DFT results

We ran r2SCAN+U on CuNb₂O₆ in C2/m, No. 12 and found that its Nb–O nearest-neighbor distance is 1.78 Å and its Cu–O nearest-neighbor distance is 1.89 Å.

When Y6CAs2 in P21/c is calculated with r²SCAN, the Y–C nearest-neighbor distance is 2.46 Å and the Y–As nearest-neighbor distance is 2.90 Å.

We ran r²SCAN on CaMgPtGa in C2/m, No. 12 and found that its Pt–Ga nearest-neighbor distance is 2.58 Å, its Mg–Pt nearest-neighbor distance is 2.76 Å and its Ca–Pt nearest-neighbor distance is 2.96 Å.

We ran r2SCAN+rVV10 on Be₂(PO₄)(OH)·2H₂O in P2₁/c, No. 14 and found that its H–O nearest-neighbor distance is 0.96 Å, its P–O nearest-neighbor distance is 1.53 Å and its Be–O nearest-neighbor distance is 1.59 Å.